{"compound": "MgN4Ti3", "space_group": "Cmmm", "method": "r²SCAN", "unit-cell volume [Å³]": 152.6, "number of atoms in the cell": 16}
{"compound": "MoO4Sr", "space_group": "C2/m", "method": "HSE06", "unit-cell volume [Å³]": 918.7, "number of atoms in the cell": 48}